Zr3Au2Al intermetallic in Fd-3m, #227; DFT (r2SCAN); shear modulus of elasticity 45.3 GPa; elastic modulus (E) 122 GPa; Poisson's ratio ν 0.35; mass per unit volume 9.77 g/cc; bulk modulus B 132 GPa; AU 0.41
Fe3Pd5 in Cmmm; DFT (r2SCAN); magnetization M 1.44 μ_B/atom
SrIrZn2 intermetallic in R-3m, #166; DFT (PBEsol); elastic stiffness constant C13 27.90 GPa; elastic stiffness constant C33 91.03 GPa; elastic stiffness constant C44 16.80 GPa; isotropic Poisson ratio (VRH) 0.364; longitudinal acoustic velocity (polycrystalline average) 3.533 km/s; transverse elastic wave velocity in the polycrystal 1.632 km/s
Co2Ga in Pnma; DFT (r2SCAN); formation energy from the elements -0.06 eV/atom
HgZnS2 (mercury zinc sulfide) in I-42d, #122, at 4.5 GPa; Stillinger-Weber (force field); lowest optical phonon frequency at Γ (imaginary shown as negative) 83.82 1/cm
AgI3MnO9 in P-1, #2; r2SCAN+rVV10; conduction-band mass along the layers 1.6 m₀; m*_DOS (electrons) 3.4 m₀; CB effective density of states at 300 K 1.6e+20 per cm³; ΔE to next CB (same spin) 0.02 eV; hole mass 31 m₀; intralayer hole effective mass 25 m₀
InSSb3Se3Te2 in Cm, #8; r2SCAN+D3(BJ); average nearest-neighbor distance around Te (CN = 3) 2.935 Å; average nearest-neighbor distance around Se (CN = 3) 2.807 Å
AlH3 in Cmcm; DFT (r2SCAN); electron Fröhlich parameter αe 1.29; electron polaron binding energy Ep 180 meV; polaronic electron mass 0.73 m₀; Frohlich coupling strength for holes 1.87; hole polaron binding energy 262 meV; hole polaron effective mass 1.7 m₀
AsLa2O2PRh2 in P4mm, #99; DFT (r2SCAN); La 5d electron count per atom (filled states) 1.4; band center ε_5d − EF of occupied La states -4.46 eV; La 4f electron count per atom (filled states) 0.2; band center ε_4f − EF of occupied La states -3.62 eV; Rh 4d electron count per atom (filled states) 8.2; band center ε_4d − EF of occupied Rh states -3.55 eV
InAl2As3 (indium aluminum arsenide) in I-4m2, #119, on the lattice of InAl2P3; DFT (r2SCAN); average nearest-neighbor distance 2.404 Å; mean bond length between the As site and its 4 nearest neighbours 2.432 Å
Cu3S4Sb(100) surface in Pmn21, #31, terminated by CuSbS2 over Cu2S2 and, on the other side, terminated by Cu2S2 over CuSbS2; DFT (r2SCAN); mean specific surface energy 0.30 J/m^2; isotropic part of the mean tensile surface stress 0.4 N/m
C5H4O3N2 in Cmc21, #36; hybrid DFT (HSE06); theoretical energy band gap 4.08 eV
Fe2MoO6 (iron molybdenum oxide) in R3m, #160; r2SCAN+U; shear modulus of elasticity 36 GPa; elastic modulus (E) 96 GPa
Ca3N2 (calcium nitride) in C2/m, #12; DFT (r2SCAN); F_vib including zero-point energy at 50 K 49 meV per atom; F_vib including zero-point energy at 100 K 47 meV per atom; F_vib including zero-point energy at 200 K 36 meV per atom; F_vib including zero-point energy at 298 K 15 meV per atom; F_vib including zero-point energy at 600 K -87 meV per atom; F_vib including zero-point energy at 1000 K -280 meV per atom
C4CaCd3O12 in R32, #155; DFT (r2SCAN); valence-band hole effective mass within the ab plane 2.4 m₀; hole eff. mass (c direction) 5.3 m₀
ScP2O7 in P21; DFT (r2SCAN); stiffness coefficient c11 112 GPa; stiffness coefficient c12 55.0 GPa; stiffness coefficient c13 43.4 GPa; stiffness coefficient c22 87.8 GPa; stiffness coefficient c23 52.0 GPa; stiffness coefficient c33 64.8 GPa
LaAgO3 in R-3c; hybrid DFT (HSE06); theoretical smallest direct gap 1.10 eV
VCrB3 (vanadium chromium boride) in Cmcm, #63, (001) facet, terminated by VCrB3 over VCrB3; DFT (r2SCAN); outward relaxation of surface B atoms relative to the slab center 0.01 Å; outward relaxation of surface Cr atoms relative to the slab center -0.03 Å; outward relaxation of surface V atoms relative to the slab center -0.10 Å
1L-WSi2N4/Nb (100) interface; r2SCAN+rVV10 (remark: the sheet didn't stay whole); unrelaxed work of separation W_sep 1.462 J/m^2; equilibrium interlayer distance deq 2.632 Å; work function Φ of the contact 3.646 eV; E_vac(with sheet) − E_vac(without sheet) 0.028 eV
TiCrPt6 intermetallic in P4/mmm, #123; DFT (r2SCAN); mean ε2 over 800–2500 nm (interband only, no Drude term) 48
vacancy-ordered double perovskite Rb2ZrCl6 in Fm-3m; r2SCAN+rVV10; Pugh's ductility index (B/G) 1.89; longitudinal wave speed cL 3.15 km/s; shear wave velocity 1.75 km/s; average sound speed v_avg 1.95 km/s; Debye temp. 191 K; minimum phonon thermal conductivity 0.40 W/m-K
La3SiN4F in Pnma, holes; HSE06 + spin-orbit coupling; absolute Seebeck coefficient S(T = 300 K) at doping level N = 1e+18 cm⁻³ 640 μV K⁻¹; absolute Seebeck coefficient S(T = 300 K) at doping level N = 1e+19 cm⁻³ 442 μV K⁻¹; absolute Seebeck coefficient S(T = 300 K) at doping level N = 1e+20 cm⁻³ 244 μV K⁻¹; absolute Seebeck coefficient S(T = 300 K) at doping level N = 1e+21 cm⁻³ 67 μV K⁻¹
C10H8Br2N2Pb in C2/c, #15; r2SCAN+rVV10; distance to the convex hull 187 meV per atom; cohesive energy Ec 4.97 eV/atom; mass per unit volume 2.86 g/cc; ΔEf with SOC -0.114 eV/atom
YCl3 in C2/m, holes; r2SCAN + spin-orbit coupling; absolute Seebeck coefficient S(T = 900 K) at doping level N = 1e+18 cm⁻³ 782 μV K⁻¹; absolute Seebeck coefficient S(T = 900 K) at doping level N = 1e+19 cm⁻³ 584 μV K⁻¹; absolute Seebeck coefficient S(T = 900 K) at doping level N = 1e+20 cm⁻³ 387 μV K⁻¹; absolute Seebeck coefficient S(T = 900 K) at doping level N = 1e+21 cm⁻³ 198 μV K⁻¹